Formula; Space group; Method; Elastic stiffness constant C44 [GPa]; Elastic stiffness constant C55 [GPa]; Elastic stiffness constant C66 [GPa]; Elastic stiffness constant C14 [GPa]; Elastic stiffness constant C15 [GPa]; Elastic stiffness constant C16 [GPa]
C₁₀H₂₀N₄O₄S; P1̄, triclinic; r2SCAN+rVV10; 33.8; 12.3; 12.2; 8.6; -4.6; -4.7